Simulation summary

## CaAl3 (P63/mmc)
DFT (r2SCAN) results
theoretical bandgap energy: 0.00 eV

## Sc6ZnAl3 (P21/m)
DFT (r2SCAN) results
theoretical bandgap energy: 0.00 eV

## C₉H₇AgN₂ (#4)
hybrid DFT (HSE06) results
theoretical bandgap energy: 3.78 eV

## Cd6 O8 Pb1 (#225)
hybrid DFT (HSE06) results
theoretical bandgap energy: 1.28 eV

## Si5 Ta6 (#72)
DFT (r2SCAN) results
theoretical bandgap energy: 0.00 eV

## Br3 C1 Th2 (#12)
hybrid DFT (HSE06) results
theoretical bandgap energy: 0.32 eV

## Nb1 O8 Ta2 (#2)
hybrid DFT (HSE06) results
theoretical bandgap energy: 3.55 eV

## Mn1 O7 P2 Zn1 (#5)
PBEsol+DMFT results
theoretical bandgap energy: 4.84 eV

## Co5 Mg1 Mn1 O12 (#1)
hybrid DFT (HSE06) results
theoretical bandgap energy: 2.44 eV

## ordered Si₀.₅Ge₀.₁Sn₀.₄ (#160), -0.5% biaxial strain in the (10-10) plane
MS0 results
theoretical bandgap energy: 0.23 eV

## As1 Cr2 H1 K2 O10 (#145)
hybrid DFT (HSE06) results
theoretical bandgap energy: 4.39 eV

## As2 Ba1 Ir1 Ru1(100) slab (#119), 4.1 Å film
HISS results
theoretical bandgap energy: 0.00 eV

## Cd3 In1 (#221), +2.4% biaxial strain in the (001) plane
DFT (PBEsol) results
theoretical bandgap energy: 0.00 eV

## Nb1 O6 Pb1 U1 (#163)
hybrid DFT (HSE06) results
theoretical bandgap energy: 3.05 eV

## Fe2Se3S (Pm), start: r²SCAN
GW (G0W0 from r2SCAN) results
theoretical bandgap energy: 0.87 eV

## Br1 Mo1 S1 (#216)
hybrid DFT (HSE06) results
theoretical bandgap energy: 1.79 eV

## Cd2 Pb1 S2 Se1 (#1), on the lattice of Cd2HgS2Se
DFT (r2SCAN) results
theoretical bandgap energy: 0.96 eV

## Fe1 Se2 Tl1 (#12), -3% uniaxial strain along [010]
PBEsol+DMFT results
remark: not the ground state
theoretical bandgap energy: 0.00 eV
measured: unstrained Fe1 Se2 Tl1 (C2/m): band gap = 0.68 eV (electrical conductivity vs temperature)

## Mo1 S2 Se6 Ti2 W1 (#25), +2% biaxial strain in the (010) plane
v2-sregTM results
theoretical bandgap energy: 0.00 eV

## Be1 Cr1 Cs1 S3 (#63)
hybrid DFT (HSE06) results
theoretical bandgap energy: 2.40 eV

## Al1 S2 Sc1 Te1 (#164)
HSE06+D3 results
theoretical bandgap energy: 2.61 eV

## K1 Nb1 Se2 (#194)
hybrid DFT (HSE06) results
theoretical bandgap energy: 1.13 eV

## Ho3Co11B4 (P6/mmm)
DFT (r2SCAN) results
remark: 4f levels left out
theoretical bandgap energy: 0.00 eV

## Bi3 Sb1 Se2 Te4 (#6), +1% biaxial strain in the (010) plane
evGW0@r2SCAN results
theoretical bandgap energy: 0.64 eV